Computed values

Crystal & Space group & Theory & Result \\
\hline
hexagonal HfSn$_2$ & P6$_2$22, hexagonal & r²SCAN & cell volume V (Z = 3) 200.2 Å³ \\
orthorhombic NiCu$_3$Al$_4$ & Cmmm, orthorhombic & r²SCAN & volume of the conventional unit cell (Z = 2) 200.6 Å³ \\